Formula & Symmetry & Method & Result \\
\hline
tetragonal NaLiBeGeSe$_4$ & I$\bar{4}$ & HSE06 & cell volume V 369.7 Å³; number of atoms in the cell 16 \\
tetragonal Ta$_2$Hf$_2$Ru & I4/mmm & PBEsol & conventional cell volume (Z = 2) 181.7 Å³ \\
rhombohedral AgBiO$_2$ & R$\bar{3}$m & PBEsol & unit cell volume (hexagonal axes, 12 atoms) 217.7 Å³ \\
monoclinic Mn$_3$Fe$_8$AlS$_{16}$ & P2/m & r²SCAN & unit-cell volume (28 atoms) 498.4 Å³ \\